First-principles data

[DFT-PBEsol] TaCo5 (Cmmm): density of states within about 0.2 eV of the Fermi level = 1.050 states/eV per atom, spin polarisation near the Fermi level = -41.64 %, shear modulus (Hill average) = 116.6 GPa, Young's modulus (Hill average) = 302.4 GPa, largest spin moment on one atom = 1.231 μB, Poisson's ratio (Hill average) = 0.296
[DFT-r2SCAN] Li7Pb2 (P-3m1): interband ε2 (3 eV) = 15, interband ε2 (5 eV) = 4.6